Calculations on electron carriers in Ge₃As₂Se₆ in R3̄m, #166 with r2SCAN with spin–orbit coupling (remark: The undoped crystal's own electrons and holes change the coefficient by 10 μV/K or more up to 10¹⁹ per cm³ at 600 K and up to 10²⁰ at 900 K, and the second set's often at heavier doping and lower temperature too. Those values, of which some even have their sign reversed, hang on the gap, and on giving electrons and holes the same relaxation time. r2SCAN usually makes a gap too narrow. HSE06 gives these bands a gap of 0.54 eV) yield a thermoelectric power (TEP) at 900 K with doping of 1e+18 per cubic centimetre of 15 μV/K, a thermoelectric power (TEP) at 900 K with doping of 1e+19 per cubic centimetre of -57 μV/K, a thermoelectric power (TEP) at 900 K with doping of 1e+20 per cubic centimetre of -212 μV/K and a thermoelectric power (TEP) at 900 K with doping of 1e+21 per cubic centimetre of -118 μV/K.
With r2SCAN with spin–orbit coupling, we obtain for hole transport in Ba₂CuO₂Cl in R3̄m, #166 (remark: The holes are so heavy that they may hop rather than move in bands, which the calculation assumes) a thermoelectric power (TEP) at 900 K with doping of 1e+18 per cubic centimetre of 877 μV/K, a thermoelectric power (TEP) at 900 K with doping of 1e+19 per cubic centimetre of 679 μV/K, a thermoelectric power (TEP) at 900 K with doping of 1e+20 per cubic centimetre of 480 μV/K and a thermoelectric power (TEP) at 900 K with doping of 1e+21 per cubic centimetre of 280 μV/K.
With HSE06 with spin–orbit coupling, we obtain for electron carriers in Ca₂BN₂Cl in Pnma, #62 a thermoelectric power (TEP) at 900 K with doping of 1e+18 per cubic centimetre of -534 μV/K, a thermoelectric power (TEP) at 900 K with doping of 1e+19 per cubic centimetre of -337 μV/K and a thermoelectric power (TEP) at 900 K with doping of 1e+20 per cubic centimetre of -158 μV/K.
Calculations on electrons in AgBiSCl2 in Cmcm with HSE06 with spin–orbit coupling yield a thermoelectric power (TEP) at 900 K with doping of 1e+18 per cubic centimetre of -629 μV/K, a thermoelectric power (TEP) at 900 K with doping of 1e+19 per cubic centimetre of -431 μV/K, a thermoelectric power (TEP) at 900 K with doping of 1e+20 per cubic centimetre of -237 μV/K and a thermoelectric power (TEP) at 900 K with doping of 1e+21 per cubic centimetre of -75 μV/K.
With r2SCAN with spin–orbit coupling, we obtain for electron carriers in C₄H₁₂N₁₂Na₂O₆ in C2/m, #12 (remark: The electrons are so heavy that they may hop rather than move in bands, which the calculation assumes) a thermoelectric power (TEP) at 900 K with doping of 1e+18 per cubic centimetre of -753 μV/K, a thermoelectric power (TEP) at 900 K with doping of 1e+19 per cubic centimetre of -555 μV/K, a thermoelectric power (TEP) at 900 K with doping of 1e+20 per cubic centimetre of -356 μV/K and a thermoelectric power (TEP) at 900 K with doping of 1e+21 per cubic centimetre of -143 μV/K.
Calculations on holes in YScW2N6 in C2/c with HSE06 with spin–orbit coupling yield a thermoelectric power (TEP) at 900 K with doping of 1e+18 per cubic centimetre of 717 μV/K, a thermoelectric power (TEP) at 900 K with doping of 1e+19 per cubic centimetre of 519 μV/K, a thermoelectric power (TEP) at 900 K with doping of 1e+20 per cubic centimetre of 324 μV/K and a thermoelectric power (TEP) at 900 K with doping of 1e+21 per cubic centimetre of 149 μV/K.
Calculations on electron carriers in barium indium oxide in Ima2, #46 with r2SCAN with spin–orbit coupling yield a thermoelectric power (TEP) at 900 K with doping of 1e+18 per cubic centimetre of -476 μV/K, a thermoelectric power (TEP) at 900 K with doping of 1e+19 per cubic centimetre of -281 μV/K and a thermoelectric power (TEP) at 900 K with doping of 1e+20 per cubic centimetre of -114 μV/K.
Calculations on hole transport in sodium copper telluride (NaCuTe) in P4/nmm, #129 with r2SCAN with spin–orbit coupling yield a thermoelectric power (TEP) at 900 K with doping of 1e+18 per cubic centimetre of 650 μV/K, a thermoelectric power (TEP) at 900 K with doping of 1e+19 per cubic centimetre of 461 μV/K, a thermoelectric power (TEP) at 900 K with doping of 1e+20 per cubic centimetre of 276 μV/K and a thermoelectric power (TEP) at 900 K with doping of 1e+21 per cubic centimetre of 127 μV/K.
Calculations on electron carriers in magnesium gold aluminum selenide (Mg₂AuAlSe₄) in I4̄2m, #121 with r2SCAN with spin–orbit coupling yield a thermoelectric power (TEP) at 900 K with doping of 1e+18 per cubic centimetre of -420 μV/K, a thermoelectric power (TEP) at 900 K with doping of 1e+19 per cubic centimetre of -230 μV/K and a thermoelectric power (TEP) at 900 K with doping of 1e+20 per cubic centimetre of -84 μV/K.
Calculations on hole transport in sodium orthothioborate in C2/c, #15 with r2SCAN with spin–orbit coupling yield a thermoelectric power (TEP) at 900 K with doping of 1e+18 per cubic centimetre of 813 μV/K, a thermoelectric power (TEP) at 900 K with doping of 1e+19 per cubic centimetre of 615 μV/K, a thermoelectric power (TEP) at 900 K with doping of 1e+20 per cubic centimetre of 416 μV/K and a thermoelectric power (TEP) at 900 K with doping of 1e+21 per cubic centimetre of 216 μV/K.
Calculations on hole transport in strontium silver gold oxide (Sr₂AgAuO₄) in C2/m, #12 with HSE06 with spin–orbit coupling yield a thermoelectric power (TEP) at 900 K with doping of 1e+18 per cubic centimetre of 768 μV/K, a thermoelectric power (TEP) at 900 K with doping of 1e+19 per cubic centimetre of 570 μV/K, a thermoelectric power (TEP) at 900 K with doping of 1e+20 per cubic centimetre of 372 μV/K and a thermoelectric power (TEP) at 900 K with doping of 1e+21 per cubic centimetre of 179 μV/K.
With HSE06 with spin–orbit coupling, we obtain for hole transport in mercury cadmium sulfide (HgCdS₂) in P3m1, #156 a thermoelectric power (TEP) at 900 K with doping of 1e+18 per cubic centimetre of 700 μV/K, a thermoelectric power (TEP) at 900 K with doping of 1e+19 per cubic centimetre of 508 μV/K, a thermoelectric power (TEP) at 900 K with doping of 1e+20 per cubic centimetre of 314 μV/K and a thermoelectric power (TEP) at 900 K with doping of 1e+21 per cubic centimetre of 143 μV/K.
Calculations on hole transport in germanium triphosphide in R3̄m, #166 with HSE06 with spin–orbit coupling yield a thermoelectric power (TEP) at 900 K with doping of 1e+18 per cubic centimetre of 8 μV/K, a thermoelectric power (TEP) at 900 K with doping of 1e+19 per cubic centimetre of 8 μV/K, a thermoelectric power (TEP) at 900 K with doping of 1e+20 per cubic centimetre of 8 μV/K and a thermoelectric power (TEP) at 900 K with doping of 1e+21 per cubic centimetre of 6 μV/K.
Calculations on hole transport in strontium palladium oxide (SrPd₃O₄) in Pm3̄n, #223 with r2SCAN with spin–orbit coupling (remark: The undoped crystal's own electrons and holes change the coefficient by 10 μV/K or more up to 10²⁰ per cm³ at 300 K, up to 10²¹ at 600 K and up to 10²¹ at 900 K, and the second set's often at heavier doping and lower temperature too. Those values, of which some even have their sign reversed, hang on the overlap, and on giving electrons and holes the same relaxation time. r2SCAN can close a real gap) yield a thermoelectric power (TEP) at 900 K with doping of 1e+18 per cubic centimetre of 23 μV/K, a thermoelectric power (TEP) at 900 K with doping of 1e+19 per cubic centimetre of 24 μV/K, a thermoelectric power (TEP) at 900 K with doping of 1e+20 per cubic centimetre of 31 μV/K and a thermoelectric power (TEP) at 900 K with doping of 1e+21 per cubic centimetre of 81 μV/K.
Calculations on hole transport in InGeTaO₆ in P3̄1c, #163 with HSE06 with spin–orbit coupling yield a thermoelectric power (TEP) at 900 K with doping of 1e+18 per cubic centimetre of 863 μV/K, a thermoelectric power (TEP) at 900 K with doping of 1e+19 per cubic centimetre of 665 μV/K, a thermoelectric power (TEP) at 900 K with doping of 1e+20 per cubic centimetre of 467 μV/K and a thermoelectric power (TEP) at 900 K with doping of 1e+21 per cubic centimetre of 269 μV/K.
Calculations on electron carriers in Aurivillius-phase strontium bismuth tantalum oxide in Cmc2₁, #36 with HSE06 with spin–orbit coupling yield a thermoelectric power (TEP) at 900 K with doping of 1e+18 per cubic centimetre of -626 μV/K, a thermoelectric power (TEP) at 900 K with doping of 1e+19 per cubic centimetre of -429 μV/K, a thermoelectric power (TEP) at 900 K with doping of 1e+20 per cubic centimetre of -238 μV/K and a thermoelectric power (TEP) at 900 K with doping of 1e+21 per cubic centimetre of -91 μV/K.
Calculations on holes in Y2SeS2 in Immm with r2SCAN with spin–orbit coupling yield a thermoelectric power (TEP) at 900 K with doping of 1e+18 per cubic centimetre of 735 μV/K, a thermoelectric power (TEP) at 900 K with doping of 1e+19 per cubic centimetre of 537 μV/K, a thermoelectric power (TEP) at 900 K with doping of 1e+20 per cubic centimetre of 342 μV/K and a thermoelectric power (TEP) at 900 K with doping of 1e+21 per cubic centimetre of 166 μV/K.
With r2SCAN with spin–orbit coupling, we obtain for hole transport in Sn₂Sb₂Te₅ in P3̄m1, #164 (remark: The undoped crystal's own electrons and holes change the coefficient by 10 μV/K or more up to 10¹⁹ per cm³ at 300 K, up to 10²⁰ at 600 K and up to 10²⁰ at 900 K, and the second set's often at heavier doping and lower temperature too. Those values hang on the overlap, and on giving electrons and holes the same relaxation time. r2SCAN can close a real gap) a thermoelectric power (TEP) at 900 K with doping of 1e+18 per cubic centimetre of 56 μV/K, a thermoelectric power (TEP) at 900 K with doping of 1e+19 per cubic centimetre of 59 μV/K, a thermoelectric power (TEP) at 900 K with doping of 1e+20 per cubic centimetre of 79 μV/K and a thermoelectric power (TEP) at 900 K with doping of 1e+21 per cubic centimetre of 47 μV/K.
With r2SCAN with spin–orbit coupling, we obtain for electron carriers in beta-trilithium tantalate a thermoelectric power (TEP) at 900 K with doping of 1e+18 per cubic centimetre of -812 μV/K, a thermoelectric power (TEP) at 900 K with doping of 1e+19 per cubic centimetre of -614 μV/K, a thermoelectric power (TEP) at 900 K with doping of 1e+20 per cubic centimetre of -416 μV/K and a thermoelectric power (TEP) at 900 K with doping of 1e+21 per cubic centimetre of -222 μV/K.
With HSE06 with spin–orbit coupling, we obtain for electron carriers in indium(II) selenide in I4/mmm, #139 a thermoelectric power (TEP) at 900 K with doping of 1e+18 per cubic centimetre of -46 μV/K, a thermoelectric power (TEP) at 900 K with doping of 1e+19 per cubic centimetre of -74 μV/K, a thermoelectric power (TEP) at 900 K with doping of 1e+20 per cubic centimetre of -168 μV/K and a thermoelectric power (TEP) at 900 K with doping of 1e+21 per cubic centimetre of -60 μV/K.
With r2SCAN with spin–orbit coupling, we obtain for hole transport in Ba(OCN)I in Pnma, #62 a thermoelectric power (TEP) at 900 K with doping of 1e+18 per cubic centimetre of 744 μV/K, a thermoelectric power (TEP) at 900 K with doping of 1e+19 per cubic centimetre of 546 μV/K, a thermoelectric power (TEP) at 900 K with doping of 1e+20 per cubic centimetre of 348 μV/K and a thermoelectric power (TEP) at 900 K with doping of 1e+21 per cubic centimetre of 155 μV/K.
Calculations on hole transport in Mg₄Te₃Se in R3m, #160 with r2SCAN with spin–orbit coupling yield a thermoelectric power (TEP) at 900 K with doping of 1e+18 per cubic centimetre of 637 μV/K, a thermoelectric power (TEP) at 900 K with doping of 1e+19 per cubic centimetre of 440 μV/K, a thermoelectric power (TEP) at 900 K with doping of 1e+20 per cubic centimetre of 255 μV/K and a thermoelectric power (TEP) at 900 K with doping of 1e+21 per cubic centimetre of 127 μV/K.
Calculations on electron carriers in LiInSi₂O₆ pyroxene with HSE06 with spin–orbit coupling yield a thermoelectric power (TEP) at 900 K with doping of 1e+18 per cubic centimetre of -539 μV/K, a thermoelectric power (TEP) at 900 K with doping of 1e+19 per cubic centimetre of -342 μV/K and a thermoelectric power (TEP) at 900 K with doping of 1e+20 per cubic centimetre of -160 μV/K.
Calculations on electrons in Al2(SO4)(OH)3Cl·6H2O in C2/c with r2SCAN with spin–orbit coupling yield a thermoelectric power (TEP) at 900 K with doping of 1e+18 per cubic centimetre of -549 μV/K, a thermoelectric power (TEP) at 900 K with doping of 1e+19 per cubic centimetre of -352 μV/K and a thermoelectric power (TEP) at 900 K with doping of 1e+20 per cubic centimetre of -168 μV/K.